Simulation summary

r2SCAN+rVV10 run on RbSrBiBr6 (P-31c, #163) finished: electron occupation of the 4p subshell per rubidium atom = 6.0, Rb 4p-band center vs. VBM (occupied states) = -8.99 eV, electron occupation of the 6s subshell per bismuth atom = 2.0, Bi 6s-band center vs. VBM (occupied states) = -9.03 eV, electron occupation of the 6p subshell per bismuth atom = 2.0, electron occupation of the 4p subshell per bromine atom = 5.6
r2SCAN+rVV10 run on Zn(N3)2 (P21/c), neutral N vacancy, site 4e at 0.2 0.74 0.64, N-rich finished: defect formation energy without geometry optimisation = 0.43 eV, change in total magnetization = 1 μ_B
r²SCAN run on Rb2Sr(SeO3)2 (R-3m, #166) finished: ΔEf = -1.79 eV atom⁻¹
r²SCAN run on Cd2Zn3Se3Te2 (Cm, #8) finished: ΔEf = -0.69 eV atom⁻¹